First-principles data

| Crystal | Space group | Case | Theory | Remark | Result |
|---|---|---|---|---|---|
| La2O2Te | I4/mmm | holes | r²SCAN+SOC | - | Seebeck coefficient at 300 K (doping 1e+18 per cm³) 484 μV/K; Seebeck coefficient at 300 K (doping 1e+19 per cm³) 294 μV/K; Seebeck coefficient at 300 K (doping 1e+20 per cm³) 160 μV/K; Seebeck coefficient at 300 K (doping 1e+21 per cm³) 89 μV/K |
| monticellite (CaMgSiO4) | Pnma | holes | r²SCAN+SOC | - | Seebeck coefficient at 300 K (doping 1e+18 per cm³) 745 μV/K; Seebeck coefficient at 300 K (doping 1e+19 per cm³) 547 μV/K; Seebeck coefficient at 300 K (doping 1e+20 per cm³) 350 μV/K; Seebeck coefficient at 300 K (doping 1e+21 per cm³) 166 μV/K |
| MgZn<sub>3</sub>Te<sub>4</sub> | I-42m | hole carriers | r²SCAN+SOC | - | Seebeck coefficient at 300 K (doping 1e+18 per cm³) 477 μV/K; Seebeck coefficient at 300 K (doping 1e+19 per cm³) 283 μV/K; Seebeck coefficient at 300 K (doping 1e+20 per cm³) 114 μV/K; Seebeck coefficient at 300 K (doping 1e+21 per cm³) 33 μV/K |
| Ba<sub>2</sub>YInSe<sub>5</sub> | Cmc2<sub>1</sub> | mobile electrons | HSE06+SOC | - | Seebeck coefficient at 300 K (doping 1e+18 per cm³) -326 μV/K; Seebeck coefficient at 300 K (doping 1e+19 per cm³) -148 μV/K; Seebeck coefficient at 300 K (doping 1e+20 per cm³) -50 μV/K |
| La3TaO7 | P-1 | holes | r²SCAN+SOC | The holes are so heavy that they may hop rather than move in bands, which the calculation assumes | Seebeck coefficient at 300 K (doping 1e+18 per cm³) 767 μV/K; Seebeck coefficient at 300 K (doping 1e+19 per cm³) 568 μV/K; Seebeck coefficient at 300 K (doping 1e+20 per cm³) 371 μV/K; Seebeck coefficient at 300 K (doping 1e+21 per cm³) 180 μV/K |
| Sn2Sb2Te5 | P-3m1 | holes | r²SCAN+SOC | The undoped crystal's own electrons and holes change the coefficient by 10 μV/K or more up to 10¹⁸ per cm³ at 300 K, up to 10¹⁹ at 600 K and up to 10²⁰ at 900 K, and the second set's often at heavier doping and lower temperature too. Those values hang on the gap, and on giving electrons and holes the same relaxation time. r2SCAN usually makes a gap too narrow. HSE06 gives these bands a gap of 0.15 eV | Seebeck coefficient at 300 K (doping 1e+18 per cm³) 255 μV/K; Seebeck coefficient at 300 K (doping 1e+19 per cm³) 263 μV/K; Seebeck coefficient at 300 K (doping 1e+20 per cm³) 135 μV/K |
| OsSbTe | P2<sub>1</sub>/c | mobile electrons | HSE06+SOC | - | Seebeck coefficient at 300 K (doping 1e+18 per cm³) -541 μV/K; Seebeck coefficient at 300 K (doping 1e+19 per cm³) -345 μV/K; Seebeck coefficient at 300 K (doping 1e+20 per cm³) -167 μV/K; Seebeck coefficient at 300 K (doping 1e+21 per cm³) -82 μV/K |
| cesium tetrachloroplatinate (Cs2PtCl4) | No. 123 | hole carriers | r²SCAN+SOC | The holes are so heavy that they may hop rather than move in bands, which the calculation assumes | Seebeck coefficient at 300 K (doping 1e+18 per cm³) 667 μV/K; Seebeck coefficient at 300 K (doping 1e+19 per cm³) 469 μV/K; Seebeck coefficient at 300 K (doping 1e+20 per cm³) 274 μV/K; Seebeck coefficient at 300 K (doping 1e+21 per cm³) 98 μV/K |
| CaRhIn<sub>4</sub> | Pmma | hole carriers | r²SCAN+SOC | The undoped crystal's own electrons and holes change the coefficient by 10 μV/K or more up to 10²¹ per cm³ at 300 K, up to 10²¹ at 600 K and up to 10²¹ at 900 K, and the second set's often at heavier doping and lower temperature too. Those values, of which some even have their sign reversed, hang on the overlap, and on giving electrons and holes the same relaxation time. HSE06 gives these bands no gap | Seebeck coefficient at 300 K (doping 1e+18 per cm³) 0 μV/K; Seebeck coefficient at 300 K (doping 1e+19 per cm³) 0 μV/K; Seebeck coefficient at 300 K (doping 1e+20 per cm³) 0 μV/K; Seebeck coefficient at 300 K (doping 1e+21 per cm³) -1 μV/K |
| SrYAgTe<sub>2</sub>Se | Cmcm | mobile electrons | HSE06+SOC | - | Seebeck coefficient at 300 K (doping 1e+18 per cm³) -422 μV/K; Seebeck coefficient at 300 K (doping 1e+19 per cm³) -230 μV/K; Seebeck coefficient at 300 K (doping 1e+20 per cm³) -82 μV/K; Seebeck coefficient at 300 K (doping 1e+21 per cm³) -26 μV/K |
| MgBeS<sub>2</sub> | I-42d | mobile electrons | r²SCAN+SOC | - | Seebeck coefficient at 300 K (doping 1e+18 per cm³) -380 μV/K; Seebeck coefficient at 300 K (doping 1e+19 per cm³) -191 μV/K; Seebeck coefficient at 300 K (doping 1e+20 per cm³) -57 μV/K |
| SbTe | P-3m1 | hole carriers | r²SCAN+SOC | The undoped crystal's own electrons and holes change the coefficient by 10 μV/K or more up to 10¹⁹ per cm³ at 300 K, up to 10²⁰ at 600 K and up to 10²⁰ at 900 K, and the second set's often at heavier doping and lower temperature too. Those values hang on the overlap, and on giving electrons and holes the same relaxation time. r2SCAN can close a real gap. HSE06 gives these bands no gap | Seebeck coefficient at 300 K (doping 1e+18 per cm³) 72 μV/K; Seebeck coefficient at 300 K (doping 1e+19 per cm³) 76 μV/K; Seebeck coefficient at 300 K (doping 1e+20 per cm³) 58 μV/K |
| Mg<sub>2</sub>Ti<sub>3</sub>O<sub>8</sub> | P6<sub>3</sub>mc | mobile electrons | HSE06+SOC | - | Seebeck coefficient at 300 K (doping 1e+18 per cm³) -737 μV/K; Seebeck coefficient at 300 K (doping 1e+19 per cm³) -538 μV/K; Seebeck coefficient at 300 K (doping 1e+20 per cm³) -341 μV/K; Seebeck coefficient at 300 K (doping 1e+21 per cm³) -151 μV/K |
| BaCN2 | R-3c | holes | r²SCAN+SOC | - | Seebeck coefficient at 300 K (doping 1e+18 per cm³) 723 μV/K; Seebeck coefficient at 300 K (doping 1e+19 per cm³) 525 μV/K; Seebeck coefficient at 300 K (doping 1e+20 per cm³) 328 μV/K; Seebeck coefficient at 300 K (doping 1e+21 per cm³) 138 μV/K |
| Mg<sub>2</sub>AlTaN<sub>4</sub> | Pmn2<sub>1</sub> | mobile electrons | r²SCAN+SOC | - | Seebeck coefficient at 300 K (doping 1e+18 per cm³) -488 μV/K; Seebeck coefficient at 300 K (doping 1e+19 per cm³) -293 μV/K; Seebeck coefficient at 300 K (doping 1e+20 per cm³) -125 μV/K; Seebeck coefficient at 300 K (doping 1e+21 per cm³) -52 μV/K |
| 1T'-MoTe<sub>2</sub> | - | mobile electrons | r²SCAN+SOC | The undoped crystal's own electrons and holes change the coefficient by 10 μV/K or more up to 10²⁰ per cm³ at 300 K, up to 10²¹ at 600 K and up to 10²¹ at 900 K, and the second set's often at heavier doping and lower temperature too. Those values hang on the overlap, and on giving electrons and holes the same relaxation time. r2SCAN can close a real gap. HSE06 gives these bands no gap | Seebeck coefficient at 300 K (doping 1e+18 per cm³) -17 μV/K; Seebeck coefficient at 300 K (doping 1e+19 per cm³) -19 μV/K; Seebeck coefficient at 300 K (doping 1e+20 per cm³) -34 μV/K; Seebeck coefficient at 300 K (doping 1e+21 per cm³) -40 μV/K |
| Sr4(CN2)N2 | Pnma | holes | r²SCAN+SOC | The undoped crystal's own electrons and holes change the coefficient by 10 μV/K or more up to 10¹⁸ per cm³ at 900 K, and the second set's often at heavier doping and lower temperature too. Those values hang on the gap, and on giving electrons and holes the same relaxation time. r2SCAN usually makes a gap too narrow; The holes are so heavy that they may hop rather than move in bands, which the calculation assumes | Seebeck coefficient at 300 K (doping 1e+18 per cm³) 708 μV/K; Seebeck coefficient at 300 K (doping 1e+19 per cm³) 510 μV/K; Seebeck coefficient at 300 K (doping 1e+20 per cm³) 311 μV/K; Seebeck coefficient at 300 K (doping 1e+21 per cm³) 108 μV/K |
| Ca<sub>5</sub>Ge<sub>3</sub>O<sub>11</sub> | P-1 | mobile electrons | HSE06+SOC | - | Seebeck coefficient at 300 K (doping 1e+18 per cm³) -393 μV/K; Seebeck coefficient at 300 K (doping 1e+19 per cm³) -204 μV/K; Seebeck coefficient at 300 K (doping 1e+20 per cm³) -65 μV/K |
| ZnCrO<sub>4</sub> | Cmcm | mobile electrons | HSE06+SOC | - | Seebeck coefficient at 300 K (doping 1e+18 per cm³) -620 μV/K; Seebeck coefficient at 300 K (doping 1e+19 per cm³) -423 μV/K; Seebeck coefficient at 300 K (doping 1e+20 per cm³) -233 μV/K; Seebeck coefficient at 300 K (doping 1e+21 per cm³) -99 μV/K |
| InGaS<sub>2</sub> | I4/mcm | hole carriers | r²SCAN+SOC | The undoped crystal's own electrons and holes change the coefficient by 10 μV/K or more up to 10²⁰ per cm³ at 300 K, up to 10²⁰ at 600 K and up to 10²⁰ at 900 K, and the second set's often at heavier doping and lower temperature too. Those values, of which some even have their sign reversed, hang on the overlap, and on giving electrons and holes the same relaxation time. r2SCAN can close a real gap. HSE06 gives these bands no gap | Seebeck coefficient at 300 K (doping 1e+18 per cm³) 0 μV/K; Seebeck coefficient at 300 K (doping 1e+19 per cm³) 6 μV/K; Seebeck coefficient at 300 K (doping 1e+20 per cm³) 49 μV/K; Seebeck coefficient at 300 K (doping 1e+21 per cm³) 47 μV/K |
| Sr<sub>3</sub>Sc<sub>2</sub>O<sub>6</sub> | I4/mmm | hole carriers | r²SCAN+SOC | - | Seebeck coefficient at 300 K (doping 1e+18 per cm³) 564 μV/K; Seebeck coefficient at 300 K (doping 1e+19 per cm³) 366 μV/K; Seebeck coefficient at 300 K (doping 1e+20 per cm³) 170 μV/K; Seebeck coefficient at 300 K (doping 1e+21 per cm³) 53 μV/K |
| Ba<sub>2</sub>ZrTiS<sub>6</sub> | R-3m | hole carriers | HSE06+SOC | - | Seebeck coefficient at 300 K (doping 1e+18 per cm³) 455 μV/K; Seebeck coefficient at 300 K (doping 1e+19 per cm³) 262 μV/K; Seebeck coefficient at 300 K (doping 1e+20 per cm³) 116 μV/K; Seebeck coefficient at 300 K (doping 1e+21 per cm³) 75 μV/K |
| Mg<sub>3</sub>CdTe<sub>4</sub> | P-4m2 | hole carriers | r²SCAN+SOC | - | Seebeck coefficient at 300 K (doping 1e+18 per cm³) 526 μV/K; Seebeck coefficient at 300 K (doping 1e+19 per cm³) 331 μV/K; Seebeck coefficient at 300 K (doping 1e+20 per cm³) 152 μV/K; Seebeck coefficient at 300 K (doping 1e+21 per cm³) 44 μV/K |
| HfSn<sub>2</sub>F<sub>8</sub> | C2/m | hole carriers | HSE06+SOC | - | Seebeck coefficient at 300 K (doping 1e+18 per cm³) 578 μV/K; Seebeck coefficient at 300 K (doping 1e+19 per cm³) 381 μV/K; Seebeck coefficient at 300 K (doping 1e+20 per cm³) 194 μV/K; Seebeck coefficient at 300 K (doping 1e+21 per cm³) 78 μV/K |